{"compound": "C₁₄H₁₆N₆NiO₄S₂", "space_group": "P-1", "method": "r²SCAN+rVV10", "bulk modulus [GPa]": 15}
{"compound": "Ti₅NbC₃ (titanium niobium carbide)", "space_group": "C2/m", "method": "PBEsol", "bulk modulus [GPa]": 149}
{"compound": "HgIn₄As₄Se", "space_group": "R3m", "method": "r²SCAN+rVV10", "bulk modulus [GPa]": 58}
{"compound": "SrAgW2O8", "space_group": "P-1", "method": "r2SCAN", "bulk modulus [GPa]": 69}